- double perovskite Ca₃OsO₆: r2SCAN VB1–VB2 splitting in the spin channel of the VBM 0.00 eV
- Na₂MnHf₂Te₆ (C2/m): r2SCAN+rVV10 VB1–VB2 splitting in the spin channel of the VBM 0.00 eV
- Cs₂Gd₆N₂Te₇ (C2/m): r2SCAN+rVV10 VB1–VB2 splitting in the spin channel of the VBM 0.31 eV
- Sc₆TcO₁₂ (R3̄): r2SCAN VB1–VB2 splitting in the spin channel of the VBM 1.23 eV